crystal, symmetry, system, method, remark, highest power factor over relaxation time (300 K) [×10¹⁰ W/(m K² s)], highest power factor over relaxation time (600 K) [×10¹⁰ W/(m K² s)], highest power factor over relaxation time (900 K) [×10¹⁰ W/(m K² s)]
monoclinic Zr(AsO4)F, C2/m, valence-band holes, r2SCAN + spin-orbit coupling, "The holes are so heavy that they may hop rather than move in bands, which the calculation assumes", 15, 17, 18